{"compound": "AgRb5O2Te", "space_group": "No. 123", "method": "DFT-HSE06", "cell parameter a [Å]": 5.672, "c-axis length [Å]": 9.674, "density [g cm⁻³]": 3.707, "avg. NN distance rNN [Å]": 2.674}
{"compound": "SrNiZnGa", "space_group": "R3m", "method": "DFT-r2SCAN", "450 nm reflectance [%]": 50, "550 nm reflectance [%]": 48, "633 nm reflectance [%]": 53, "650 nm reflectance [%]": 55}
{"compound": "Pd12IrFe3", "space_group": "No. 123", "method": "DFT-r2SCAN", "D(EF) [per eV per atom]": 0.69}
{"compound": "TiCrN2", "space_group": "No. 166", "method": "DFT-r2SCAN", "direction-averaged CLTE at 300 K (full QHA with r2SCAN) [×10⁻⁶ K⁻¹]": 6.6, "percentage of the positive CTE contribution offset by negative-Grüneisen modes at 300 K (r2SCAN) [%]": 0.00}